Crystal	Space group	Method	Remark	Excess enthalpy over a mechanical mixture of I-42d SnSe2 and I-42d SnS2 [meV/atom]
SnSeS	I212121	r²SCAN+rVV10	doubtful: it relaxed to a cell whose proportions differ from the given one's by over 8%	2.826